Simulation summary

Formula, Space group, Case, lab value, Theory, Calculated bandgap energy [eV]
cubic plumbous fluoride (PbF2), Fm-3m, P = 15 GPa, "PbF2 (CaF2 type, Fm-3m) at ambient pressure: band gap = 5.0 eV (approximate)", GW (G₀W₀@PBEsol), 6.28